Simulation summary

Boltzmann equation in r2SCAN+rVV10 run on Sn5Se7 in C2/m finished: off-diagonal fraction κOD/κL at 300 K (BTE, r2SCAN) = 16.58 %, average relative linewidth ⟨Γ/ω⟩ at 300 K from the r2SCAN phonon Boltzmann equation = 3.68 %
PET-OMAD-S+D3(BJ) (machine-learned potential) run on SbGa3Se4Te2 in Cm finished: atomic volume = 26.0 A^3/atom